Calculated properties

We ran HSE on the (110) surface of Ag2CdSiTe2Se2 in C2 (ending in half a plane of Cd over Se, from the bulk band edges) and found that its VBM depth below vacuum is 5.8 eV. We ran a learned potential on Zr3Si2As4 in P4/nmm (pair: As Si) and found that its lowest two-atom swap energy from a machine-learned potential (MLIP-relaxed cells, no DFT relaxation) is -0.70 eV and its lowest alternative site-ordering energy with the crystal as zero, by MLIP on cells optimised with the MLIP and not DFT (smallest cells, or any cell when clearly below zero) is -31 meV per atom. When Li2ZnSiO4 in P21/c is calculated with HSE, the calculated band-gap energy is 5.8 eV. We ran r2SCAN+rVV10 on CuC10N3H9Cl2 in C2 and found that its stiffness coefficient c11 is 20.0 GPa, its stiffness coefficient c12 is 5.5 GPa, its stiffness coefficient c13 is 12.8 GPa, its stiffness coefficient c22 is 43.8 GPa, its stiffness coefficient c23 is 10.6 GPa and its stiffness coefficient c33 is 21.7 GPa. We ran r²SCAN on Sc7Au2Te2 in Imm2 and found that its unscreened free-carrier plasma energy ħω_p is 2.32 eV, its lowest bare plasma energy over all polarisations is 0.64 eV, its position of the lowest plasmon resonance is 14.19 eV, its Q_LSP (−ε′/ε″) at 633 nm is 0.00, its solar absorptance of an opaque sample is 51 % and its visible light transmittance of a 10 nm film is 39 %. When KLiMnO2 in C2/m is calculated with r2SCAN+SOC, the anisotropy constant K is 0.091 MJ/m³ and the magnetocrystalline anisotropy (MCA) is 0.038 meV per magnetic atom. When YZr2N3 in P-3m1 (spin-orbit: if heavy) is calculated with r²SCAN, the phonon-limited resistivity at room temperature along the most conductive direction (r2SCAN, with any spin-orbit correction) is 17.95 μΩ cm, the resistivity anisotropy ρ_max/ρ_min (r2SCAN, with any spin-orbit correction) is 1.17, the ρph(77 K) from Ziman's resistivity formula is 1.51 μΩ cm, the phonon-limited TCR at room temperature (r2SCAN, including any SOC correction) is 0.441 % per K, the Drude relaxation time at room temperature (r2SCAN, with any spin-orbit correction) is 6.7 fs and the unscreened plasma frequency (r2SCAN, spin-orbit corrected where applicable) is 6.20 eV. We ran r2SCAN+U on rhodonite (CaMn4Si5O15) and found that its calculated band-gap energy is 3.4 eV. We ran HSE06+SOC on mobile holes (h⁺) in AlVMoO7 in Pnma and found that its Seebeck coefficient α for a doping density of 1e+18/cm³ at 600 K is 761 μV K⁻¹, its Seebeck coefficient α for a doping density of 1e+19/cm³ at 600 K is 562 μV K⁻¹, its Seebeck coefficient α for a doping density of 1e+20/cm³ at 600 K is 365 μV K⁻¹ and its Seebeck coefficient α for a doping density of 1e+21/cm³ at 600 K is 173 μV K⁻¹. When interstitial bromine (Br_i) in SrThBr6 in Pmma (in the growth that favours it most) is calculated with r2SCAN+rVV10 with HSE06 band edges, the ΔHf (EF = E_VBM + Eg/2) is 3.19 eV. We ran r2SCAN+U on Sr2NiO3Cl in P4/nmm and found that its Re(ε) at 633 nm is 3.3 and its ε2 at 633 nm is 0.91. We ran r2SCAN+rVV10 on BiOBr (001) deposited on NdSF (001), coincidence cell 2 and found that its work of separation is 0.217 J/m², its shortest film–substrate distance is 3.43 angstrom and its interface dipole is -0.0372 eV. We ran r2SCAN+rVV10 on Ir (111) on Ta2C (01−11) (anti-CdI2 type) (remark: this method failed its lab check) and found that its work of separation is 4.96 J/m², its work of adhesion Wad (at most 2γ_metal) is 4.96 J/m² and its Young's contact angle is 45 °. When Ni7ZnSb2As2 in I4/mmm is calculated with r²SCAN, the magnitude of the Sb quadrupole coupling constant is 52.4 MHz, the Sb NQR frequency ν_NQR (highest line) is 15.7 MHz, the Vzz(As) is -8.61 ×10²¹ V/m², the As quadrupolar asymmetry parameter ηQ is 0.00, the magnitude of the As quadrupole coupling constant is 64.7 MHz and the As NQR frequency ν_NQR (highest line) is 32.4 MHz. When RuPd3Al4 in Im-3m is calculated with LAK (remark: doubtful: it includes the strain energy of another functional's geometry), the formation energy from the elements is -0.8 eV per atom. We ran r²SCAN on Mg2Pd3Zn in Cmmm and found that its ρλ along the worst axis is 15.8 ×10⁻¹⁶ Ω m². We ran r²SCAN on a neutral sulfur vacancy defect (Vac_S) in CoUS3 in Pnma (site 8d at 0.17 0.55 0.67, S-rich) and found that its formation energy before relaxation is 2.76 eV and its total moment difference (final − initial) is 2 μ_B. We ran r2SCAN with HSE06 band edges on hydrogen at an interstitial site (H_i) in sodium lutetium sulfide in R-3m (in the growth that favours it most) and found that its defect formation energy of the +1 charge state for EF at the valence band edge is 0.14 eV and its defect formation energy of the -1 charge state for EF at the valence band edge is 4.28 eV. When TbYO2(O2) in Cm is calculated with r²SCAN, the electron effective mass is 1.30 m0. We ran r²SCAN on Ca2Zr3O8 in C2/m and found that its maximum phonon wavenumber is 687 cm-1, its frequency of the uppermost LO branch as q → 0 is 687 cm-1, its average phonon frequency is 344 cm-1, its first-moment Debye temperature is 659 K, its widest phononic band gap is 0 cm-1 and its ZPVE is 63.9 meV per atom. We ran r2SCAN+rVV10 on Ba3Zn2Bi2Sb2 in C2/m and found that its modulus of rigidity (G) is 20.5 GPa, its Young's modulus is 51.4 GPa, its Poisson's ratio (μ) is 0.26, its calculated density is 6.54 g/cc, its bulk modulus is 34.8 GPa and its universal anisotropy factor AU is 0.58. We ran r²SCAN on Sr3SnOSe4 in Pca21 and found that its calculated density is 4.81 g/cc, its energy above the convex hull of competing phases is 59 meV per atom and its cohesive energy is 4.31 eV per atom. We ran r2SCAN+rVV10 on Ag2SnSe3 in Imm2 and found that its cell volume per atom is 27 Å³ per atom. When Ir2CuSi in Fm-3m is calculated with r²SCAN, the Re(ε) at 633 nm is 1.2 and the ε2 at 633 nm is 18. When PtAsSe in P213 is calculated with r²SCAN, the platinum 5d occupation number per atom is 8.7, the barycentre of the filled part of the Pt 5d band referenced to the Fermi energy is -4.30 eV, the arsenic 4s occupation number per atom is 1.8, the barycentre of the filled part of the As 4s band referenced to the Fermi energy is -11.67 eV, the arsenic 4p occupation number per atom is 3.2 and the barycentre of the filled part of the As 4p band referenced to the Fermi energy is -4.78 eV. We ran r²SCAN on YPd5Zn2 in I4/mmm and found that its magnetization M is 0.0 μ_B/atom. When MgCdZn4Se6 in P3m1 is calculated with PBEsol+D3(BJ), the calculated lowest direct bandgap is 0.830 eV. We ran r2SCAN+rVV10 on BaYTe2 in R-3m and found that its Vzz(Te) is -1.26 ×10²¹ V/m² and its Te quadrupolar asymmetry parameter ηQ is 0.00. When Sc6In2N in Fm-3m is calculated with r²SCAN, the nitrogen 2p occupation number per atom is 4.2 and the barycentre of the filled part of the N 2p band referenced to the Fermi energy is -4.83 eV. We ran r2SCAN+U+rVV10 on Cs3Hg2MnCl9 in R-3m and found that its density of states effective mass for electrons is 0.48 m0, its effective DOS Nc (T = 300 K) is 8.4e+18 cm^-3, its energy distance to the next-lowest conduction band with the same spin orientation is 1.16 eV, its hole effective mass mp* is 2.5 m0, its density of states effective mass of holes is 3.4 m0 and its VB effective density of states at room temperature is 1.6e+20 cm^-3. We ran GW (G0W0@r2SCAN) on LaScAl2O6 in P-3m1 (+1.5% uniaxial strain along [11-20]) and found that its energy at which optical absorption first reaches 10 per micrometre is 5.927 eV, its reflectivity at 589 nm is 9.625 %, its RI at 589 nm is 1.900, its extinction coefficient k at 589 nm is 0.000, its RI at 193 nm is 2.499 and its extinction coefficient k at 193 nm is 0.205. When K3CeY2Se6 in C2/m is calculated with r2SCAN+rVV10, the Vzz(Y) is 1.12 ×10²¹ V/m² and the Y quadrupolar asymmetry parameter ηQ is 0.01.